Task: estimate the DD-RSH-CAM result for an O monovacancy in orthorhombic RuC4O4 [Ibam, #72] (site 8j at 0.09 0.4 0).
Answer: trap level Et − Ev (-1/0) 1.81 eV, trap depth Ec − Et (-1/0) 2.50 eV, trap level Et − Ev (-2/-1) 2.40 eV and trap depth Ec − Et (-2/-1) 1.91 eV

Task: estimate the r2SCAN result for tetragonal Y2ScCu2 [P4/mbm, #127].
Answer: R(450 nm) 34 %, R(550 nm) 55 %, R(633 nm) 63 % and R(650 nm) 64 %

Task: estimate the r2SCAN+rVV10 result for PbMnBr2I2 [C2/m].
Answer: magnetic moment per atom 0.8 Bohr magnetons per atom

Q: What does r2SCAN+U, with HSE06's ε∞ give for YVO3 [Pnma]?
A: The highest optical phonon frequency for q → 0 including the nonanalytic term is 710 cm^-1.

Task: estimate the HSE06 result for monoclinic Cd3S2Te [Cm, #8] (Cm order).
Answer: energy difference ΔE with respect to the Imm2 ordered configuration 0.005 meV atom⁻¹

Q: What does r2SCAN give for monoclinic Fe2Ni8Rh [C2/m, #12]?
A: The electric field gradient Vzz at Fe is 0.89 ×10²¹ V/m², the (Vxx − Vyy)/Vzz at the Fe site is 0.88, the electric field gradient Vzz at Rh is -1.01 ×10²¹ V/m² and the (Vxx − Vyy)/Vzz at the Rh site is 0.37.

Task: estimate the r2SCAN result for tetragonal Ni5Zn2Al [I4/mmm, #139].
Answer: Drude plasma energy ħΩ_p 4.06 eV, RMS Fermi velocity 3.56 ×10⁵ m/s, ρ0 × λ 11.8 ×10⁻¹⁶ Ω m², smallest intraband plasma frequency 3.63 eV, ħω_p (max) 4.81 eV and resistivity–mean free path product along the best axis 8.75 ×10⁻¹⁶ Ω m²

Task: estimate the r2SCAN+rVV10 result for monoclinic Y6SnAs2Se3 [C2/m, #12].
Answer: 44 component of the elastic stiffness tensor in Voigt notation 78.0 GPa, 55 component of the elastic stiffness tensor in Voigt notation 41.7 GPa, 66 component of the elastic stiffness tensor in Voigt notation 38.5 GPa, 15 component of the elastic stiffness tensor in Voigt notation 19.3 GPa, 25 component of the elastic stiffness tensor in Voigt notation -9.0 GPa and 35 component of the elastic stiffness tensor in Voigt notation -7.3 GPa

Q: What does optB88-vdW give for monoclinic BaTiP2 [C2/m, #12]?
A: The volume is 23 A^3/atom.

Task: estimate the r2SCAN result for tetragonal PtSe [P42/mmc, #131] (at 300 K).
Answer: κ_lat (a axis) 40 W/(m·K), κL,b 40 W/(m·K) and lattice thermal conductivity along the c axis 34 W/(m·K)

Task: estimate the r2SCAN+rVV10 result for InPS4 [P21/c].
Answer: hole effective mass at 5° from the c axis 1.0 mₑ, effective hole mass parallel to b 2.5 mₑ and mh at 5° to the (100) plane normal 13 mₑ

Q: What does HSE06 give for a (001)-oriented orthorhombic LaPtAl surface [Pnma, #62] (15.6 Å film)?
A: The calculated band gap is 0.0 eV.

Q: What does r2SCAN+rVV10 give for the F-43m zinc sulfide (110)/Ia-3 lutetium oxide (110) interface?
A: The W_sep is 1.53 J m⁻², the shortest interfacial contact distance is 1.94 angstrom and the dipole-induced potential shift at the interface is 2.66 eV.

Q: What does HSE06 give for an interstitial H atom paired with an interstitial H atom in CuAu-type In0.5Ga0.5As (an ordered alloy)?
A: The binding energy for p-type limit, EF = Ev (positive = bound) is 0.17 eV, the binding energy for EF = Ev + Eg/2 (positive = bound) is 0.80 eV, the binding energy for n-type limit, EF = Ec (positive = bound) is 1.42 eV and the binding energy for neutral defects (positive = bound) is 1.42 eV.

Q: What does r2SCAN+rVV10 give for monoclinic C2H8CaN2O4Te2 [P21/c, #14] (at 8 GPa)?
A: The density is 3.486 g/cm³, the average nearest-neighbor distance is 1.193 angstrom and the ⟨d⟩ from the Ca site to its 6 NNs is 2.399 angstrom.

Task: estimate the r2SCAN+rVV10 result for orthorhombic Ca4BiNSe [Cmcm, #63].
Answer: n-type DOS effective mass 0.42 mₑ, effective DOS Nc (T = 300 K) 6.9e+18 cm⁻³, energy of the next conduction band above the lowest one 0.52 eV, mh* 0.43 mₑ, m*_DOS,h 0.49 mₑ and Nv at 300 K 8.5e+18 cm⁻³

Q: What does r2SCAN+rVV10 shifted to the HSE06 gap give for monoclinic C8H10Cl2N6Zn [C2/c, #15]?
A: The photon energy hν at the 1 per micron onset of direct absorption is 4.10 eV, the calculated E_onset − Eg is 0.17 eV, the photon energy hν at the 10 per micron onset of direct absorption is 4.28 eV, the linear absorption coefficient (direct transitions, 589 nm) is 0.00 per μm and the theoretical maximum power conversion efficiency of a 0.5 μm thick solar cell from direct absorption is 0.0 %.

Task: estimate the r2SCAN result for rhombohedral RaPb(BO3)2 [R-3, #148].
Answer: effective mass of electrons in the (001) plane 0.63 mₑ and effective mass of electrons along the crystallographic c axis 2.2 mₑ

Task: estimate the r2SCAN with HSE06 band edges result for Al on Be's site in Ag2BeSiSe4 [I-4] (in the growth that favours it most).
Answer: formation energy with the Fermi level at midgap 0.57 eV

Task: estimate the r2SCAN result for tetragonal Pt2Ag2B [P4/mbm, #127].
Answer: electric field gradient Vzz at Ag 9.48 ×10²¹ V/m², (Vxx − Vyy)/Vzz at the Ag site 0.72, electric field gradient Vzz at B 2.84 ×10²¹ V/m², (Vxx − Vyy)/Vzz at the B site 0.00, B NQCC (absolute value) 2.79 MHz and frequency of the uppermost B NQR line 1.39 MHz

Task: estimate the r2SCAN result for monoclinic Ni2Al5 [C2/c, #15].
Answer: Drude plasma energy ħΩ_p 4.36 eV, RMS Fermi velocity 6.24 ×10⁵ m/s, ρ0 × λ 17.3 ×10⁻¹⁶ Ω m², smallest intraband plasma frequency 3.69 eV, ħω_p (max) 5.01 eV and resistivity–mean free path product along the best axis 14.1 ×10⁻¹⁶ Ω m²

Task: estimate the r2SCAN result for hexagonal AgCl [P63/mmc, #194].
Answer: magnetic moment per atom 0.0 Bohr magnetons per atom

Task: estimate the HSE06 result for tetragonal Ni4CuSn2Sb [I4/mmm, #139] (remark: doubtful: the k-mesh, or the interpolation on it, may be too coarse).
Answer: DOS within ~0.2 eV of EF 0.404 states/eV per atom

Task: estimate the r2SCAN shifted to the HSE06 gap result for rhombohedral Zn2GaCr3Se8 [R-3m, #166].
Answer: calculated E_onset − Eg 0.19 eV, photon energy hν at the 10 per micron onset of direct absorption 2.17 eV, linear absorption coefficient (direct transitions, 589 nm) 5.5 per μm and theoretical maximum power conversion efficiency of a 0.5 μm thick solar cell from direct absorption 25.4 %